Simulation summary

* BiSc6Se5 (C2/m): r2SCAN energy above the convex hull 54 meV/atom, cohesive energy (E_coh) 4.87 eV per atom, N(E_F) 0.54 per eV per atom, bare Sommerfeld coefficient 15.2 mJ/(mol K²), density 5.63 g/cm^3, ΔH_f (incl. SOC) -1.612 eV per atom
* SnGa3Ag12 (P4/mmm, #123): r2SCAN energy above the convex hull 45 meV/atom, cohesive energy (E_coh) 2.86 eV per atom, N(E_F) 0.32 per eV per atom, bare Sommerfeld coefficient 12.2 mJ/(mol K²), density 9.65 g/cm^3, ΔH_f (incl. SOC) 0.033 eV per atom
* Ga4Pd4Y3 (Immm, #71): r2SCAN energy above the convex hull 27 meV/atom, cohesive energy (E_coh) 4.52 eV per atom, N(E_F) 0.58 per eV per atom, bare Sommerfeld coefficient 15.2 mJ/(mol K²), density 7.75 g/cm^3
* BiAgSbS4 (Imma, #74): r²SCAN+rVV10 energy above the convex hull 70 meV/atom, cohesive energy (E_coh) 3.22 eV per atom, N(E_F) 0.41 per eV per atom, bare Sommerfeld coefficient 6.72 mJ/(mol K²), density 5.46 g/cm^3, ΔH_f (incl. SOC) -0.190 eV per atom
* Cu14PdAs (Amm2, #38): r2SCAN energy above the convex hull 43 meV/atom, cohesive energy (E_coh) 3.85 eV per atom, N(E_F) 0.36 per eV per atom, bare Sommerfeld coefficient 13.4 mJ/(mol K²), density 9.27 g/cm^3
* Al8Ga (I4/mmm, #139): r2SCAN energy above the convex hull 26 meV/atom, cohesive energy (E_coh) 3.48 eV per atom, N(E_F) 0.37 per eV per atom, bare Sommerfeld coefficient 7.92 mJ/(mol K²), density 3.29 g/cm^3
* Ag3Cu2Sc3 (P-62m, #189): r2SCAN energy above the convex hull 48 meV/atom, cohesive energy (E_coh) 3.79 eV per atom, N(E_F) 0.54 per eV per atom, bare Sommerfeld coefficient 10.16 mJ/(mol K²), density 6.76 g/cm^3
* Sc4ZnN2S (P-6m2, #187): r2SCAN energy above the convex hull 107 meV/atom, cohesive energy (E_coh) 5.38 eV per atom, N(E_F) 0.50 per eV per atom, bare Sommerfeld coefficient 9.36 mJ/(mol K²), density 4.19 g/cm^3